Computed values

MgCd3Ga5 (Fmm2) by PBEsol -> unit-cell volume (36 atoms) 688.7 Å³
Mn2NiIn3 (P4/mmm) by PBEsol -> unit-cell volume (6 atoms) 96.21 Å³
RbKBi2P2O (I4mm) by r²SCAN -> unit-cell volume (14 atoms) 385.9 Å³
Ca2Cu2Zn (Immm) by PBEsol -> unit-cell volume (10 atoms) 200.6 Å³
TaW3Mo4 (Pmmm) by LDA -> unit-cell volume (Z = 1) 123.5 Å³
ZrSn2GeO8 (I-4) by LDA -> unit-cell volume 254.6 Å³, number of formula units Z 2
CrNiF6 (R-3) by r2SCAN0 -> unit-cell volume (hexagonal axes) 277.5 Å³, number of formula units Z 3, volume per atom 11.56 Å³
Pd6Cd2B (Fm-3m) by r²SCAN -> unit-cell volume (Z = 4) 540.7 Å³, volume per atom 15.02 Å³
HfPd6Ge6 (P6/mmm) by PBEsol -> unit-cell volume (Z = 1) 207.2 Å³
Ag3SF (P21/c) by r²SCAN -> unit-cell volume (20 atoms) 346.0 Å³
Pt5Li (P4/mmm) by HSE06 -> unit-cell volume (Z = 1) 86.89 Å³, volume per atom 14.48 Å³
ThCr2Si2-type SrCo2Si2 (I4/mmm) by r2SCAN+rVV10 -> unit-cell volume 162.9 Å³, number of formula units Z 2
TiCoB (Pnma) by r²SCAN -> unit-cell volume 122.6 Å³, number of atoms in the cell 12, volume per atom 10.22 Å³
C9H6N2O3 (P21/c) by r2SCAN+rVV10 -> unit-cell volume (80 atoms) 761.6 Å³
Mg2CeCu9 (P63/mmc) by MACE-MPA-0 (machine-learned potential) -> unit-cell volume 360.4 Å³, number of atoms in the cell 24
MgPdV2O6 (P1) by r2SCAN+U -> unit-cell volume 109.5 Å³, number of formula units Z 1